Computed values

Ca2TiSnO6 (space group P4/mmm)
functional: PET-OMat-S (machine-learned potential)
conventional cell volume (10 atoms): 126.3 Å³
volume per atom: 12.63 Å³

gallium aluminum phosphide Ga₃Al₂P₅ (space group Cm, #8)
functional: LDA
conventional cell volume: 397.1 Å³
number of formula units Z: 2
volume per atom: 19.85 Å³

cassiterite (stannic oxide)
functional: LDA
conventional cell volume (Z = 2): 73.14 Å³

sodium hexafluoronickelate(III) (space group P2₁/c, #14)
functional: r2SCAN+U
conventional cell volume (Z = 2): 240.6 Å³

Sc2Mo3O12 (space group Pbcn)
functional: r2SCAN
conventional cell volume (Z = 4): 1236 Å³

ordered Ge₀.₂₅Si₀.₇₅O₂ (space group C2, #5)
functional: PBEsol
conventional cell volume (24 atoms): 354.6 Å³

Mo-Cr-Sn compound Mo₃Cr₃Sn₂ (space group R32, #155)
functional: PET-OMat-S (machine-learned potential)
conventional cell volume (hexagonal axes, 24 atoms): 368.2 Å³
volume per atom: 15.34 Å³

WIr3O8 (space group P2/m)
functional: PET-OMat-S (machine-learned potential)
conventional cell volume (Z = 1): 135.1 Å³

MgSiO3 (space group Cm)
functional: r2SCAN
conventional cell volume: 202.8 Å³
number of atoms in the cell: 20

calcium iron fluoride CaFeF₆ (space group Cc, #9)
functional: r2SCAN+U
conventional cell volume: 440.6 Å³
number of atoms in the cell: 32

Hg-Zr-Mo compound HgZr₂Mo (space group P4/mmm, #123)
functional: TM
conventional cell volume (Z = 1): 79.32 Å³

magnesium antimonide Mg₂Sb₃ (space group P3̄m1, #164)
functional: PBE
conventional cell volume (Z = 1): 140.9 Å³

Nb-Cr-Al compound NbCr₄Al₃ (space group P4/mmm, #123)
functional: PBEsol
conventional cell volume (Z = 1): 110.8 Å³

SrCa2F6 (space group P-31m)
functional: vdW-DF-cx
conventional cell volume: 149.2 Å³
number of formula units Z: 1

NiAs-type cobalt monoantimonide
functional: r2SCAN
conventional cell volume: 66.96 Å³
number of formula units Z: 2
volume per atom: 16.74 Å³

Nb₆HI₁₁ (space group Pccn, #56)
functional: r2SCAN+rVV10
conventional cell volume: 2393 Å³
number of atoms in the cell: 72

HfGeSi (space group Fdd2, #43)
functional: optB88-vdW
conventional cell volume: 418.3 Å³
number of atoms in the cell: 24

TiCuB (space group P-3m1)
functional: GAM
conventional cell volume (Z = 2): 70.61 Å³

lanthanum tin lead oxide La₄SnPb₃O₄ (space group I4mm, #107)
functional: MACE-MPA-0 (machine-learned potential)
conventional cell volume (24 atoms): 573.0 Å³

Dy-Au-Tl compound Dy₅AuTl₄ (space group P4/mmm, #123)
functional: r2SCAN
conventional cell volume (10 atoms): 258.8 Å³

Rb16K7SrRh8Cl48 (space group Cm)
functional: r2SCAN
conventional cell volume (Z = 2): 5238 Å³

yttrium gallium nitride YGaN₂ (space group P3₁21, #152)
functional: PBEsol
conventional cell volume (Z = 3): 162.9 Å³

manganese iron chloride MnFeCl₄ (space group C2/m, #12)
functional: rev-vdW-DF2
conventional cell volume: 258.6 Å³
number of formula units Z: 2

Ti6ZnAl2 (space group C2/m)
functional: r2SCAN
conventional cell volume (18 atoms): 296.5 Å³
volume per atom: 16.47 Å³

hafnium tin sulfide HfSnS₄ (space group P4̄m2, #115)
functional: vdW-DF
conventional cell volume (6 atoms): 139.6 Å³

TiHfZr2 (space group P4/mmm)
functional: PBEsol
conventional cell volume: 82.83 Å³
number of formula units Z: 1

manganese cobalt phosphide MnCoP (space group P6̄2m, #189)
functional: SevenNet-l3i5 (machine-learned potential)
conventional cell volume: 101.5 Å³
number of atoms in the cell: 9

potassium tellurite (space group P3̄, #147)
functional: SCAN
conventional cell volume (12 atoms): 238.0 Å³

Fe-Co-Au compound FeCo₃Au₃ (space group Cm, #8)
functional: EAM (force field)
conventional cell volume (Z = 2): 190.8 Å³
volume per atom: 13.63 Å³

NbPtCu4 (space group F-43m)
functional: SevenNet-0 (machine-learned potential)
conventional cell volume (Z = 4): 317.9 Å³

Ba2SrTi3O9 (space group Pm)
functional: MACE-MPA-0 (machine-learned potential)
conventional cell volume: 196.3 Å³
number of atoms in the cell: 15

orthorhombic Ag2SO4 (space group Fddd)
functional: r2SCAN+D4
conventional cell volume: 754.3 Å³
number of formula units Z: 8